DFT results

Ba2BiMnS5 (Cmc21)
functional: r2SCAN+rVV10
maximum spin moment within an atomic sphere: 3.48 μ_B
E(best non-AM order) − E(best AM order): -6.7 meV per magnetic atom

LiIrF₅ (C2/c, no. 15)
functional: r2SCAN meta-GGA
maximum spin moment within an atomic sphere: 0.50 μ_B
E(best non-AM order) − E(best AM order): -0.5 meV per magnetic atom